When Ti4MoC4 (space group I4/m) is calculated with DFT-r2SCAN, the resistivity times mean free path along worst axis is 16.9 ×10⁻¹⁶ Ω m².
When Co5Ni2Rh2 (space group P-1) is calculated with DFT-r2SCAN, the resistivity times mean free path along worst axis is 9.58 ×10⁻¹⁶ Ω m² and the spin polarisation of current is 52 %.
We ran DFT-r2SCAN on Mg17PtAl11 (space group Cm) and found that its resistivity times mean free path along worst axis is 21.3 ×10⁻¹⁶ Ω m².
We ran DFT-r2SCAN on Ca3Au2 (space group P4/mbm) and found that its resistivity times mean free path along worst axis is 21.1 ×10⁻¹⁶ Ω m².
When Pd6Cu5Ge (space group Immm) is calculated with DFT-r2SCAN, the resistivity times mean free path along worst axis is 16.4 ×10⁻¹⁶ Ω m².
When Mg2IrP (space group Amm2) is calculated with DFT-r2SCAN, the resistivity times mean free path along worst axis is 22.0 ×10⁻¹⁶ Ω m².
When Mo4AlGeC2 (space group P-6m2) is calculated with DFT-r2SCAN, the resistivity times mean free path along worst axis is 45.3 ×10⁻¹⁶ Ω m².
We ran DFT-r2SCAN on Ba3Au4Al2 (space group C2/m) and found that its resistivity times mean free path along worst axis is 49.6 ×10⁻¹⁶ Ω m².